Co8NiPt2 (space group Cm) / EAM (force field) / unit cell volume (Z = 2): 255.5 Å³
monoclinic InSb$_3$Se$_6$ (space group P2$_1$/m) / r2SCAN+rVV10 / volume of the conventional unit cell: 558.8 Å³ / number of atoms in the cell: 20
C15 HfZn$_2$ / HSE06 / unit cell volume: 399.4 Å³ / number of formula units Z: 8
rhombohedral CsKF$_2$ (space group R-3m) / SevenNet-0 (machine-learned potential) / unit-cell volume (hexagonal axes): 288.1 Å³ / number of formula units Z: 3
orthorhombic Ga$_3$AsSb$_2$ (space group Imm2) / PET-MAD-S 1.6 (machine-learned potential) / unit cell volume: 320.9 Å³ / number of formula units Z: 2
BePbCTe (space group I212121) / PET-MAD-S 1.6 (machine-learned potential) / conventional cell volume: 386.0 Å³ / number of formula units Z: 4
tetragonal NbV$_5$Ir$_2$ (space group P-4m2) / PBEsol / unit cell volume (8 atoms): 110.8 Å³
orthorhombic Nb$_3$VO$_8$ (space group Cmmm) / PBE / unit cell volume (24 atoms): 278.8 Å³ / volume per atom: 11.62 Å³